DFT results

TlSrAcBr6 (No. 163) by r2SCAN+rVV10 -> calculated direct band gap with SOC 4.01 eV
Al0.69Si0.26B0.05O1.63 glass by r2SCAN+rVV10 (remark: a learned potential made the glass) -> mass density (ρ) 2.841 g/cm^3, Young's modulus 121.384 GPa, ⟨CN_cation⟩ 4.282, bond length (mean) 1.745 Å, formation energy -3.074 eV atom⁻¹
ordered Ta0.5Nb0.5Fe2 (No. 216) by DFT (r2SCAN) -> on-site magnetic moment m_Ta -0.27 Bohr magnetons, on-site magnetic moment m_Nb -0.18 Bohr magnetons, on-site magnetic moment m_Fe 2.45 Bohr magnetons
SrAg6Al6 (No. 71) by DFT (r2SCAN) -> 450 nm reflectance 65 %, 550 nm reflectance 66 %, 633 nm reflectance 69 %, 650 nm reflectance 69 %
VAg2 (No. 71) by DFT (r2SCAN) (remark: not the ground state; doubtful) -> B0 143 GPa
beta-beryllium oxide, Be_i by r2SCAN with HSE06 band edges (remark: further charges may be stable) -> luminescence band width at 300 K for capture of a hole by the defect with charge +1 1.14 eV
CrAu2 (No. 12) by DFT (r2SCAN) -> DOS at EF with SOC 0.39 per eV per atom
P21/c HfO2(111)/P31c Ge3N4(10-10) by r2SCAN+rVV10 -> work of interfacial separation 1.57 J m-2, shortest interatomic distance across the interface 1.75 Å, interface dipole potential step ΔV -0.430 eV